PBEsol+DMFT gives SnTiBa2Se6 (space group Fm-3m, cubic) a γel of 7.02 mJ/(mol K²).